| crystal | space group | functional | result |
|---|---|---|---|
| rubidium magnesium thorium selenide Rb2MgThSe4 | P2/m | r²SCAN+rVV10 | volume of the conventional unit cell 242.0 Å³; number of formula units Z 1; volume per atom 30.25 Å³ |
| strontium indium gold nitride Sr4In3AuN4 | I4mm | DFT-PBEsol | volume of the conventional unit cell 469.2 Å³; number of formula units Z 2 |
| tungsten cobalt osmium boride W2CoOsB2 | Pmc21 | DFT-r2SCAN | volume of the conventional unit cell 132.2 Å³; number of formula units Z 2 |
| intermetallic Mg2ZrCu | P4/mmm | DFT-r2SCAN | volume of the conventional unit cell (4 atoms) 75.32 Å³ |
| yttrium indium aluminum nitride YIn2AlN4 | I-4m2 | DFT-r2SCAN | volume of the conventional unit cell (Z = 2) 196.2 Å³ |
| ThGeO4 | I41/a | DFT-r2SCAN | volume of the conventional unit cell 306.5 Å³; number of formula units Z 4; volume per atom 12.77 Å³ |
| LiAgH2O2 | Pm | PBE+D3(BJ) | volume of the conventional unit cell 63.11 Å³; number of atoms in the cell 6; volume per atom 10.52 Å³ |
| FeSi15H14 | P1 | DFT-r2SCAN | volume of the conventional unit cell (30 atoms) 400.5 Å³ |